| Formula | Space group | Method | Heat capacity at constant pressure at 300 K by PBEsol [J/(mol K)] |
|---|---|---|---|
| K₂LaBrF₄ | P4/mmm, tetragonal | PBEsol, quasi-harmonic to first order, at constant pressure | 192.8 |
| Na₃NdBi₂ | P-3m1, trigonal | PBEsol, quasi-harmonic to first order, at constant pressure | 152.4 |
| Ca₃Au₄Zn₂Ga₅ | Immm, orthorhombic | PBEsol, quasi-harmonic to first order, at constant pressure, with the electrons' part, if any | 353 |
| Ni₄AlB₄ | Immm, orthorhombic | PBEsol, quasi-harmonic to first order, at constant pressure, with the electrons' part, if any | 177.3 |
| La₄Pt₃ | I-43d, cubic | PBEsol, quasi-harmonic to first order, at constant pressure, with the electrons' part, if any | 180.6 |
| rock-salt YS | Fm-3m | PBEsol, quasi-harmonic to first order, at constant pressure | 47.2 |
| La₃Sc | Pm-3m, cubic | PBEsol, quasi-harmonic to first order, at constant pressure, with the electrons' part, if any | 102.8 |
| bismuth scandate (BiScO3) | R3c, rhombohedral | PBEsol, quasi-harmonic to first order, at constant pressure | 104.0 |